First-principles data

With r²SCAN, we obtain for rhombohedral SnRh₃CsS₂ (space group R3̄m) a mass density of 5.69 g/cm^3, an energy above the convex hull of competing phases of 196 meV/atom, an E_coh per atom of 4.24 eV/atom and a density of states at the Fermi level of 0.49 per eV per atom.
In the lab, Al2Y (Fd-3m) shows a density of 3.933 g/cm³ (X-ray density). Calculations on hexagonal Al₂Y (space group P6₃/mmc) with GGA-PBEsol yield a mass density of 3.98 g/cm^3 and a density of states at the Fermi level of 0.66 per eV per atom.